First-principles data

compound, functional, remark, result
film of AlGa3N4(010) [wurtzite (11-20)] on ε-GaSe(0001), r²SCAN+rVV10, -, work of separation 0.29 J/m²; shortest distance across 3.13 Å; interface dipole 0.34 eV
film of CaMg2As2(10-11) on indium phosphide (100), r²SCAN+rVV10, -, work of separation 0.846 J/m²; shortest distance across 2.56 Å; interface dipole -0.858 eV
film of gold(111) on ZnPdF6(0001), r²SCAN+rVV10, this method failed a lab check: work of separation, work of separation 0.771 J/m²
film of CdZnTe2(100) [zincblende (110)] on cadmium fluoride (110), r²SCAN+rVV10, -, work of separation 0.551 J/m²; shortest distance across 1.91 Å; interface dipole 1.15 eV
I41/a BaMoO4(112) on Pnma BiF3(101), r²SCAN+rVV10, -, work of separation 1.01 J/m²; shortest distance across 2.23 Å; interface dipole -0.76 eV
film of thorium(111) on yttrium disilicate (010), r²SCAN+rVV10, this method failed a lab check: work of separation, work of separation 1.39 J/m²
film of Al5C3N(0001) on zinc telluride (110), r²SCAN+rVV10, -, work of separation 0.262 J/m²; shortest distance across 2.16 Å; interface dipole -0.634 eV
P21/c La2Si2O7(001) on Cmce Bi2TeO6(110), r²SCAN+rVV10, -, work of separation 1.47 J/m²; shortest distance across 2.16 Å
film of cadmium cyanamide (01-12) on sodium magnesium fluoride (010), r²SCAN+rVV10, -, work of separation 0.71 J/m²; shortest distance across 2.23 Å; interface dipole -0.05 eV
Pt(111) on MoN(10−11) (δ-MoN structure), r²SCAN+rVV10, this method failed its lab check, work of separation 3.79 J/m²; work of adhesion (at most twice the metal's surface energy) 3.79 J/m²
film of thorium monophosphide (100) on tetragonal hafnium oxide (001), r²SCAN+rVV10, this method failed a lab check: work of separation, work of separation 1.08 J/m²
"film of titanium(0001) on cubic carbon(100), lattice match 4", r²SCAN+rVV10, this method failed a lab check: work of separation, work of separation 5.87 J/m²